- Li<sub>2</sub>ScNbS<sub>4</sub> [P2/m]: DFT-PBE unit cell volume (8 atoms) 135.8 Å³
- Ge<sub>6</sub>STe<sub>5</sub> [P1]: SevenNet-0 (machine-learned potential) unit cell volume (Z = 1) 336.8 Å³, volume per atom 28.07 Å³
- NiSi<sub>2</sub> [Fm-3m]: revPBE cell volume 164.0 Å³, number of atoms in the cell 12, volume per atom 13.67 Å³
- Mo<sub>3</sub>Tc<sub>2</sub>Si<sub>3</sub> [Ibam]: DFT-r2SCAN unit cell volume 442.9 Å³, number of formula units Z 4, volume per atom 13.84 Å³
- SrGeBr<sub>6</sub> [Fm-3m]: PET-MAD-S 1.6 (machine-learned potential) conventional cell volume (32 atoms) 1326 Å³, volume per atom 41.43 Å³
- InP: DFT-PBE volume of the unit cell (Z = 4) 211.5 Å³
- CoIrAl [F-43m]: DFT-PBEsol volume of the conventional unit cell (12 atoms) 185.4 Å³, volume per atom 15.45 Å³
- TlCdF<sub>3</sub> [R3m]: DFT-r2SCAN volume of the unit cell (hexagonal axes, Z = 3) 258.4 Å³